Simulation summary

BiBa2Te4 (space group C2/m); r²SCAN+rVV10; Fermi-level density of states g(E_F) in the presence of SOC 0.36 per eV per atom
Pd3YBa2Sb4 (space group P-4m2); r²SCAN+rVV10; Fermi-level density of states g(E_F) in the presence of SOC 0.34 per eV per atom
KAm2F8 (space group C2/m); r2SCAN; Fermi-level density of states g(E_F) in the presence of SOC 0.79 per eV per atom
Nb3AuZn (space group P213); r2SCAN; Fermi-level density of states g(E_F) in the presence of SOC 0.71 per eV per atom
Zr3SbN (space group Cmcm); r2SCAN; Fermi-level density of states g(E_F) in the presence of SOC 0.40 per eV per atom
MoTa2Se6 (space group C2/m); r²SCAN+rVV10; Fermi-level density of states g(E_F) in the presence of SOC 0.29 per eV per atom
TaTi2Se6 (space group P-31m); r²SCAN+rVV10; Fermi-level density of states g(E_F) in the presence of SOC 0.41 per eV per atom
Pu2N2Te (space group I4/mmm); r2SCAN; Fermi-level density of states g(E_F) in the presence of SOC 0.26 per eV per atom
Ti5AuGa2 (space group I4/mcm); r2SCAN; Fermi-level density of states g(E_F) in the presence of SOC 0.64 per eV per atom
Bi6AuZr10 (space group P-31m); r2SCAN; Fermi-level density of states g(E_F) in the presence of SOC 0.68 per eV per atom
PtFeMo2 (space group P4/mmm); r2SCAN; Fermi-level density of states g(E_F) in the presence of SOC 0.70 per eV per atom
AuSbAs2 (space group C2/m); r2SCAN; Fermi-level density of states g(E_F) in the presence of SOC 0.28 per eV per atom
Pt9Cr2Ge (space group P4/mmm); r2SCAN; Fermi-level density of states g(E_F) in the presence of SOC 0.97 per eV per atom